First-principles data

| Crystal | Space group | Method | Remark | Result |
|---|---|---|---|---|
| Ti2NbAl5 | Pmmm | r2SCAN+rVV10 | - | volume per atom 15.9 Å³ per atom |
| Mo₈Ru | I4/mmm | HISS | - | computed band gap Eg 0.00 eV |
| LiAcHf₂N₄ | Cmcm | r²SCAN | - | electron DOS effective mass 0.40 m_0; conduction band effective density of states Nc at 300 K 6.3e+18 per cm³; splitting between the lowest and second-lowest conduction bands 0.77 eV; hole effective mass mh* 1.0 m_0; hole DOS mass mdh 1.8 m_0; effective valence band density of states (300 K) 5.8e+19 per cm³ |
| Ni₅O₆ | C2/m | Boltzmann equation in r2SCAN+U | without scattering by spins | κL,max/κL,min at 300 K from the r²SCAN+U phonon BTE 1.02; r2SCAN+U BTE phonon thermal conductivity κph in the direction of poorest heat conduction at 300 K 11.83 W m⁻¹ K⁻¹; average κ_lat (r2SCAN+U, 300 K) 11.98 W m⁻¹ K⁻¹ |